Calculations on zinc-blende CuBr with r2SCAN yield a unit-cell volume of 180.9 Å³ and a number of formula units Z of 4.

With r2SCAN, we obtain for Ca2Pt4AgSn3 (P-4m2) a unit-cell volume of 215.1 Å³, a number of atoms in the cell of 10 and a volume per atom of 21.51 Å³.

With LDA, we obtain for IrCo2 (Fd-3m) a unit-cell volume (Z = 8) of 274.4 Å³.

Calculations on hexagonal close-packed Ir with PET-OMat-S (machine-learned potential) yield a unit-cell volume (2 atoms) of 29.13 Å³ and a volume per atom of 14.56 Å³.

Calculations on Ba2SeH2 (P-3m1) with r2SCAN+D4 yield a unit-cell volume (Z = 1) of 135.9 Å³.

Calculations on MgGa2GeO6 (R3) with r2SCAN yield a unit-cell volume (hexagonal axes, 30 atoms) of 288.3 Å³.

With PET-OMat-S (machine-learned potential), we obtain for InGa3PAs3 (P1) a unit-cell volume of 195.8 Å³ and a number of formula units Z of 1.

With optB88-vdW, we obtain for K2Ag2Cd2Se3S (P1) a unit-cell volume of 273.7 Å³ and a number of atoms in the cell of 10.

With PBEsol, we obtain for wurtzite FeN (P6_3mc) a unit-cell volume of 36.64 Å³, a number of atoms in the cell of 4 and a volume per atom of 9.160 Å³.

With r2SCAN+rVV10, we obtain for MgGeS3 (P2_1/c) a unit-cell volume (Z = 4) of 486.4 Å³.

Calculations on CoTeO3 (Pnma) with r2SCAN (remark: not the ground state) yield a unit-cell volume (Z = 4) of 240.5 Å³ and a volume per atom of 12.03 Å³.

With r2SCAN, we obtain for ScZrN2 (P6_3/mmc) a unit-cell volume of 93.68 Å³ and a number of atoms in the cell of 8.

Calculations on Ta3VMn4Co8 (Pm-3m) with r2SCAN yield a unit-cell volume of 205.4 Å³, a number of formula units Z of 1 and a volume per atom of 12.84 Å³.

With PBEsol, we obtain for W2Nb3 (Fmmm) a unit-cell volume (Z = 4) of 332.9 Å³.

Calculations on CaSn2Te3 (P-3m1) with r2SCAN yield a unit-cell volume of 197.1 Å³ and a number of atoms in the cell of 6.

Calculations on YPdSn (P-62m) with r2SCAN yield a unit-cell volume (Z = 3) of 198.0 Å³ and a volume per atom of 22.00 Å³.